We ran r2SCAN on Nb4Zr3Y4C8 (C2/m) and found that its conventional cell volume is 617.9 Å³ and its number of formula units Z is 2.

We ran PET-OMAD-S (machine-learned potential) on AgPtY2 (Fm-3m) and found that its unit cell volume is 342.1 Å³ and its number of formula units Z is 4.

We ran PET-OMat-S (machine-learned potential) on Hf2N2Se (Immm) and found that its unit-cell volume is 177.0 Å³ and its number of formula units Z is 2.

We ran r2SCANh on TaTi2GaO8 (P2/m) and found that its cell volume V (12 atoms) is 127.6 Å³.

When VBiAs2Br2 (Pmm2) is calculated with LDA, the cell volume V is 304.7 Å³, the number of atoms in the cell is 12 and the volume per atom is 25.39 Å³.

When Bi7Sb (R3m) is calculated with PBE, the cell volume V (hexagonal axes, 24 atoms) is 874.0 Å³.

When GeSb2S4 (I-4m2) is calculated with LAK, the unit cell volume (14 atoms) is 339.7 Å³ and the volume per atom is 24.26 Å³.

When RhAsTe (Pca21) is calculated with r2SCAN, the cell volume is 239.2 Å³ and the number of atoms in the cell is 12.